Calculated properties

According to r²SCAN, monoclinic Sc$_3$Ni$_7$P$_4$ [C2/m] has a ħω_p of 1.98 eV, a square root of the mean-square Fermi velocity of 1.83 ×10⁵ m/s, a figure of merit ρ$_{0λ}$ of 26.2 ×10⁻¹⁶ Ω m², a minimum unscreened plasma frequency of 1.63 eV, a highest plasma frequency ω$_p$ in any direction of 2.26 eV and a resistivity–mean free path product along the best axis of 19.9 ×10⁻¹⁶ Ω m². At the r²SCAN level, monoclinic Ca$_5$Cu$_2$ [C2/c] shows a ħω_p of 3.06 eV, a square root of the mean-square Fermi velocity of 3.72 ×10⁵ m/s, a figure of merit ρ$_{0λ}$ of 20.8 ×10⁻¹⁶ Ω m², a minimum unscreened plasma frequency of 2.97 eV, a highest plasma frequency ω$_p$ in any direction of 3.20 eV and a resistivity–mean free path product along the best axis of 19.1 ×10⁻¹⁶ Ω m². At the r²SCAN level, orthorhombic ScCuGa$_2$ [Pnma] shows a ħω_p of 2.57 eV, a square root of the mean-square Fermi velocity of 3.18 ×10⁵ m/s, a figure of merit ρ$_{0λ}$ of 27.4 ×10⁻¹⁶ Ω m², a minimum unscreened plasma frequency of 2.34 eV, a highest plasma frequency ω$_p$ in any direction of 2.87 eV and a resistivity–mean free path product along the best axis of 21.9 ×10⁻¹⁶ Ω m². At the r²SCAN level, Hf4GaAsN2 [P-6m2] shows a ħω_p of 3.60 eV, a square root of the mean-square Fermi velocity of 4.82 ×10⁵ m/s, a figure of merit ρ$_{0λ}$ of 19.3 ×10⁻¹⁶ Ω m², a minimum unscreened plasma frequency of 2.47 eV, a highest plasma frequency ω$_p$ in any direction of 4.04 eV and a resistivity–mean free path product along the best axis of 15.6 ×10⁻¹⁶ Ω m².